{"formula": "InNaO2", "sg": "I-42d, #122", "xc": "PET-OMat-S (machine-learned potential)", "remark": "doubtful: it relaxed to a cell whose proportions differ from the given one's by over 8%", "volume of the unit cell [Å³]": 264.6, "number of atoms in the cell": 16}
{"formula": "TiPtS2Se2", "sg": "P2/m", "xc": "rev-vdW-DF2", "volume of the unit cell [Å³]": 124.5, "number of formula units Z": 1}